Computed values

We ran r2SCAN+U on Bi$_2$MnF$_{11}$ in C2/c, monoclinic and found that its plasma frequency is 1.78 eV, its √⟨v_F²⟩ is 4.00 ×10⁵ m/s, its figure of merit ρ$_{0λ}$ is 64.0 ×10⁻¹⁶ Ω m², its smallest intraband plasma frequency is 1.42 eV, its maximum plasma energy ħω_p is 2.09 eV and its resistivity × MFP along the best axis is 51.3 ×10⁻¹⁶ Ω m².
When MgTaPt$_6$ in P4/mmm, tetragonal is calculated with r²SCAN, the plasma frequency is 3.43 eV, the √⟨v_F²⟩ is 3.82 ×10⁵ m/s, the figure of merit ρ$_{0λ}$ is 18.4 ×10⁻¹⁶ Ω m², the smallest intraband plasma frequency is 3.20 eV, the maximum plasma energy ħω_p is 3.54 eV and the resistivity × MFP along the best axis is 17.6 ×10⁻¹⁶ Ω m².
When Sr$_2$ZnSn$_3$ in Cm, monoclinic is calculated with r²SCAN, the plasma frequency is 1.94 eV, the √⟨v_F²⟩ is 4.04 ×10⁵ m/s, the figure of merit ρ$_{0λ}$ is 57.8 ×10⁻¹⁶ Ω m², the smallest intraband plasma frequency is 1.41 eV, the maximum plasma energy ħω_p is 2.21 eV and the resistivity × MFP along the best axis is 45.4 ×10⁻¹⁶ Ω m².
We ran r²SCAN on LaNiCu$_2$ in R3m, rhombohedral and found that its plasma frequency is 3.68 eV, its √⟨v_F²⟩ is 4.29 ×10⁵ m/s, its figure of merit ρ$_{0λ}$ is 16.9 ×10⁻¹⁶ Ω m², its smallest intraband plasma frequency is 2.51 eV, its maximum plasma energy ħω_p is 4.14 eV and its resistivity × MFP along the best axis is 14.1 ×10⁻¹⁶ Ω m².